We ran PBEsol on FePdS2 (No. 187) and found that its unit cell volume is 58.68 Å³, its number of formula units Z is 1 and its volume per atom is 14.67 Å³.
When zirconium(IV) chloride (No. 13) is calculated with LDA, the unit cell volume is 246.2 Å³, the number of formula units Z is 2 and the volume per atom is 24.62 Å³.
We ran r2SCAN+rVV10 on HgIn2Te2 (No. 11) and found that its unit cell volume (10 atoms) is 301.5 Å³ and its volume per atom is 30.15 Å³.
When KCuSe (No. 194) is calculated with r2SCAN, the unit cell volume is 288.7 Å³ and the number of atoms in the cell is 12.
When Na3BiS4 (No. 121) is calculated with rev-vdW-DF2, the unit cell volume is 486.4 Å³ and the number of formula units Z is 2.
We ran PBEsol on Ga5InN6 (No. 8) and found that its unit cell volume is 287.8 Å³ and its number of formula units Z is 2.
We ran r2SCAN on KAuCd2 (Cmcm) and found that its unit cell volume is 417.0 Å³, its number of atoms in the cell is 16 and its volume per atom is 26.06 Å³.
When Sc3In2N5 (C2/m) is calculated with PBEsol, the unit cell volume is 235.2 Å³ and the number of formula units Z is 2.
When BaZn (No. 221) is calculated with MACE-MPA-0 (machine-learned potential), the unit cell volume is 69.14 Å³, the number of atoms in the cell is 2 and the volume per atom is 34.57 Å³.
When Ca3ZnGa3 (C2/m) is calculated with r2SCAN, the unit cell volume is 667.8 Å³ and the number of atoms in the cell is 28.
When CSiO4 (No. 216) is calculated with LAK, the unit cell volume is 317.7 Å³ and the number of formula units Z is 4.
When LaMnAgGe2 (No. 119) is calculated with r2SCAN, the unit cell volume is 204.2 Å³ and the number of formula units Z is 2.
When BaPd2P4 (No. 139) is calculated with r2SCAN, the unit cell volume (14 atoms) is 279.3 Å³ and the volume per atom is 19.95 Å³.
We ran rev-vdW-DF2 on antimony sulfobromide (No. 156) and found that its unit cell volume is 84.18 Å³ and its number of formula units Z is 1.
When V7Cu (No. 229) is calculated with PBEsol, the unit cell volume (16 atoms) is 203.1 Å³ and the volume per atom is 12.69 Å³.
When TaMo (No. 74) is calculated with r2SCAN+SOC, the unit cell volume (8 atoms) is 133.5 Å³.
We ran r2SCAN on Ti4MnPd (P4/mmm) and found that its unit cell volume (Z = 1) is 93.84 Å³.
We ran PBEsol on ordered Mg0.8Hg0.2O (No. 12) and found that its unit cell volume (20 atoms) is 208.6 Å³.
When lithium tantalate (No. 62) is calculated with PBEsol, the unit cell volume is 203.2 Å³ and the number of atoms in the cell is 20.
When GeSi5N8 (I-4) is calculated with PET-OMat-S+D3(BJ) (machine-learned potential), the unit cell volume is 276.6 Å³ and the number of formula units Z is 2.
We ran r2SCAN on Pb3Sn2Se2Te3 (No. 160) and found that its unit cell volume (hexagonal axes) is 949.4 Å³, its number of formula units Z is 3 and its volume per atom is 31.65 Å³.
When YCr2Fe2Al8 (No. 69) is calculated with r2SCAN, the unit cell volume (Z = 4) is 801.8 Å³.
We ran MACE-MPA-0 (machine-learned potential) on TiNbRu2 (No. 123) and found that its unit cell volume is 61.07 Å³ and its number of formula units Z is 1.
When CaMg2Al2Se6 (No. 1) is calculated with WC, the unit cell volume is 303.8 Å³ and the number of formula units Z is 1.